DFT results

Q: What does r2SCAN give for Pb₃AlZr₅ in P6₃/mcm, hexagonal?
A: The energy above hull is 0.0 meV/atom, the cohesive energy is 4.95 eV/atom, the states at Fermi level is 0.63 per eV per atom, the unenhanced Sommerfeld coefficient is 13.41 mJ/(mol K²), the density is 9.15 g/cm³ and the formation energy with spin-orbit coupling is -0.462 eV/atom.

Q: What does r2SCAN give for ZrGeAs in P4/nmm, tetragonal?
A: The energy above hull is 73 meV/atom, the cohesive energy is 4.96 eV/atom, the states at Fermi level is 0.30 per eV per atom, the unenhanced Sommerfeld coefficient is 2.16 mJ/(mol K²) and the density is 6.98 g/cm³.

In experiments on Au9In4 (P-43m), the density is 15.6 g/cm³ (Al4Cu9 type).
Task: estimate the r2SCAN result for Au9In4 in P-43m.
Answer: energy above hull 23 meV/atom, cohesive energy 3.26 eV/atom, states at Fermi level 0.13 per eV per atom, unenhanced Sommerfeld coefficient 4.0 mJ/(mol K²), density 15.07 g/cm³ and formation energy with spin-orbit coupling -0.149 eV/atom

Q: What does r2SCAN give for RuWV₁₄ in Cmmm, orthorhombic?
A: The energy above hull is 12 meV/atom, the cohesive energy is 5.08 eV/atom, the states at Fermi level is 1.23 per eV per atom, the unenhanced Sommerfeld coefficient is 46.4 mJ/(mol K²), the density is 7.73 g/cm³ and the formation energy with spin-orbit coupling is -0.100 eV/atom.

Task: estimate the r2SCAN result for La2MgAl3 in R-3m.
Answer: energy above hull 0.0 meV/atom, cohesive energy 3.84 eV/atom, states at Fermi level 0.52 per eV per atom, unenhanced Sommerfeld coefficient 7.38 mJ/(mol K²) and density 4.51 g/cm³

Q: What does r2SCAN+rVV10 give for La3PtBi in Pnma?
A: The energy above hull is 41 meV/atom, the cohesive energy is 5.29 eV/atom, the states at Fermi level is 0.76 per eV per atom, the unenhanced Sommerfeld coefficient is 8.95 mJ/(mol K²), the density is 8.47 g/cm³ and the formation energy with spin-orbit coupling is -1.008 eV/atom.

Task: estimate the r2SCAN result for GaVMn₂ in P4/mmm, tetragonal.
Answer: energy above hull 21 meV/atom, cohesive energy 3.78 eV/atom, states at Fermi level 0.30 per eV per atom, unenhanced Sommerfeld coefficient 2.84 mJ/(mol K²) and density 6.91 g/cm³

Q: What does r2SCAN give for Ce₂PS in I4₁/amd, tetragonal?
A: The energy above hull is 0.0 meV/atom, the cohesive energy is 5.68 eV/atom, the states at Fermi level is 0.52 per eV per atom, the unenhanced Sommerfeld coefficient is 4.88 mJ/(mol K²) and the density is 5.60 g/cm³.

Task: estimate the r2SCAN result for Al₆Ga₁₂V in R3̄, rhombohedral.
Answer: energy above hull 75 meV/atom, cohesive energy 3.17 eV/atom, states at Fermi level 0.26 per eV per atom, unenhanced Sommerfeld coefficient 11.8 mJ/(mol K²) and density 5.24 g/cm³

Task: estimate the r2SCAN+rVV10 result for Au₃La₂As₃ in P6₃/mcm, hexagonal.
Answer: energy above hull 108 meV/atom, cohesive energy 4.46 eV/atom, states at Fermi level 0.05 per eV per atom, unenhanced Sommerfeld coefficient 0.96 mJ/(mol K²), density 8.90 g/cm³ and formation energy with spin-orbit coupling -0.832 eV/atom

Q: What does r2SCAN give for IrAuB in Fddd?
A: The energy above hull is 79 meV/atom, the cohesive energy is 5.67 eV/atom, the states at Fermi level is 0.18 per eV per atom, the unenhanced Sommerfeld coefficient is 1.29 mJ/(mol K²), the density is 16.68 g/cm³ and the formation energy with spin-orbit coupling is -0.081 eV/atom.

Task: estimate the r2SCAN result for RuFeP₂ in P2₁/m, monoclinic.
Answer: energy above hull 24 meV/atom, cohesive energy 4.95 eV/atom, states at Fermi level 0.32 per eV per atom, unenhanced Sommerfeld coefficient 3.04 mJ/(mol K²) and density 7.31 g/cm³

Task: estimate the r2SCAN result for TaMnMg₂N₄ in P2/m, monoclinic.
Answer: energy above hull 64 meV/atom, cohesive energy 5.30 eV/atom, states at Fermi level 0.16 per eV per atom, unenhanced Sommerfeld coefficient 3.12 mJ/(mol K²), density 6.97 g/cm³ and formation energy with spin-orbit coupling -1.074 eV/atom

Task: estimate the r2SCAN result for Sr12Pd6Bi in Im-3.
Answer: energy above hull 62 meV/atom, cohesive energy 3.07 eV/atom, states at Fermi level 0.60 per eV per atom, unenhanced Sommerfeld coefficient 27.0 mJ/(mol K²), density 4.79 g/cm³ and formation energy with spin-orbit coupling -0.514 eV/atom

As measured, Ni2B (I4/mcm) has a density of 7.9 g/cm³ (298 K).
Q: What does r2SCAN give for Ni₂B (dinickel boride) in P1̄, triclinic?
A: The energy above hull is 93 meV/atom, the cohesive energy is 5.36 eV/atom, the states at Fermi level is 0.45 per eV per atom, the unenhanced Sommerfeld coefficient is 3.18 mJ/(mol K²) and the density is 7.63 g/cm³.

Task: estimate the r2SCAN result for Cu₉YCa₂ in P6₃/mmc, hexagonal.
Answer: energy above hull 23 meV/atom, cohesive energy 3.74 eV/atom, states at Fermi level 0.45 per eV per atom, unenhanced Sommerfeld coefficient 12.7 mJ/(mol K²) and density 6.53 g/cm³

Task: estimate the r2SCAN result for Ga₂RhSr₆ in P6̄2m, hexagonal.
Answer: energy above hull 85 meV/atom, cohesive energy 2.69 eV/atom, states at Fermi level 0.44 per eV per atom, unenhanced Sommerfeld coefficient 9.36 mJ/(mol K²) and density 4.15 g/cm³

Task: estimate the r2SCAN result for PtSr₃LiO₆ in R3̄c, rhombohedral.
Answer: energy above hull 0.0 meV/atom, cohesive energy 4.95 eV/atom, states at Fermi level 0.50 per eV per atom, unenhanced Sommerfeld coefficient 13.0 mJ/(mol K²), density 6.24 g/cm³ and formation energy with spin-orbit coupling -2.269 eV/atom

Task: estimate the r2SCAN result for Ru₂Sr₂Ge₂N in C2/m, monoclinic.
Answer: energy above hull 0.0 meV/atom, cohesive energy 4.74 eV/atom, states at Fermi level 0.40 per eV per atom, unenhanced Sommerfeld coefficient 6.51 mJ/(mol K²) and density 6.32 g/cm³

Task: estimate the r2SCAN result for V2Pd13 in P-1.
Answer: energy above hull 20 meV/atom, cohesive energy 4.35 eV/atom, states at Fermi level 0.88 per eV per atom, unenhanced Sommerfeld coefficient 31.0 mJ/(mol K²) and density 11.2 g/cm³

Task: estimate the r2SCAN result for AuLi₂Ge in F4̄3m, cubic.
Answer: energy above hull 0.0 meV/atom, cohesive energy 3.11 eV/atom, states at Fermi level 0.25 per eV per atom, unenhanced Sommerfeld coefficient 2.32 mJ/(mol K²), density 7.99 g/cm³ and formation energy with spin-orbit coupling -0.511 eV/atom

Task: estimate the r2SCAN+rVV10 result for BiTl₃Po in P2₁/m, monoclinic.
Answer: energy above hull 27 meV/atom, cohesive energy 2.54 eV/atom, states at Fermi level 0.08 per eV per atom, unenhanced Sommerfeld coefficient 0.90 mJ/(mol K²), density 9.93 g/cm³ and formation energy with spin-orbit coupling -0.093 eV/atom

Task: estimate the r2SCAN result for AlZn₂Cu₃ in Cmmm, orthorhombic.
Answer: energy above hull 13 meV/atom, cohesive energy 3.20 eV/atom, states at Fermi level 0.20 per eV per atom, unenhanced Sommerfeld coefficient 2.76 mJ/(mol K²) and density 7.67 g/cm³

Q: What does r2SCAN+rVV10 give for Rb4RhSbBr12 in P4/mmm?
A: The energy above hull is 0.0 meV/atom, the cohesive energy is 2.88 eV/atom, the states at Fermi level is 0.20 per eV per atom, the unenhanced Sommerfeld coefficient is 8.5 mJ/(mol K²), the density is 4.46 g/cm³ and the formation energy with spin-orbit coupling is -1.225 eV/atom.

Q: What does r2SCAN give for CoRuS4 in P21/c?
A: The energy above hull is 30 meV/atom, the cohesive energy is 4.36 eV/atom, the states at Fermi level is 0.07 per eV per atom, the unenhanced Sommerfeld coefficient is 1.02 mJ/(mol K²) and the density is 5.34 g/cm³.

Task: estimate the r2SCAN+rVV10 result for TiPu₂Na₂Se₆ in C2/m, monoclinic.
Answer: energy above hull 62 meV/atom, cohesive energy 4.38 eV/atom, states at Fermi level 0.04 per eV per atom, unenhanced Sommerfeld coefficient 1.0 mJ/(mol K²), density 6.08 g/cm³ and formation energy with spin-orbit coupling -1.566 eV/atom

In experiments on Pd3P (Pnma), the density is 10.275 g/cm³ (x-ray).
Q: What does r2SCAN give for Pd₃P in Pnma, orthorhombic?
A: The energy above hull is 0.0 meV/atom, the cohesive energy is 4.43 eV/atom, the states at Fermi level is 0.32 per eV per atom, the unenhanced Sommerfeld coefficient is 3.04 mJ/(mol K²) and the density is 9.92 g/cm³.

Q: What does r2SCAN give for Ti5TaFe4 in P4/mmm?
A: The energy above hull is 25 meV/atom, the cohesive energy is 5.16 eV/atom, the states at Fermi level is 0.38 per eV per atom, the unenhanced Sommerfeld coefficient is 8.9 mJ/(mol K²), the density is 7.83 g/cm³ and the formation energy with spin-orbit coupling is -0.162 eV/atom.

Q: What does r2SCAN+rVV10 give for TiF (titanium monofluoride) in R3̄m, rhombohedral?
A: The energy above hull is 0.0 meV/atom, the cohesive energy is 5.42 eV/atom, the states at Fermi level is 0.26 per eV per atom, the unenhanced Sommerfeld coefficient is 1.22 mJ/(mol K²) and the density is 4.29 g/cm³.

Task: estimate the r2SCAN result for Al₄GaAg₃Ca₂ in P4̄m2, tetragonal.
Answer: energy above hull 63 meV/atom, cohesive energy 3.28 eV/atom, states at Fermi level 0.42 per eV per atom, unenhanced Sommerfeld coefficient 10.0 mJ/(mol K²) and density 4.72 g/cm³

Task: estimate the r2SCAN result for Ni₅Mn₄Si₃ in Amm2, orthorhombic.
Answer: energy above hull 37 meV/atom, cohesive energy 4.63 eV/atom, states at Fermi level 0.48 per eV per atom, unenhanced Sommerfeld coefficient 13.6 mJ/(mol K²) and density 6.88 g/cm³

Q: What does r2SCAN give for MnFe3 in Imm2?
A: The energy above hull is 157 meV/atom, the cohesive energy is 4.15 eV/atom, the states at Fermi level is 0.62 per eV per atom, the unenhanced Sommerfeld coefficient is 5.84 mJ/(mol K²) and the density is 7.19 g/cm³.